r2SCAN+SOC run on PtGeSeTe (No. 123) finished: volume of the unit cell = 85.34 Å³, number of atoms in the cell = 4
optB88-vdW run on PbSiGe2 (P3m1) finished: volume of the conventional unit cell = 109.8 Å³, number of atoms in the cell = 4, volume per atom = 27.44 Å³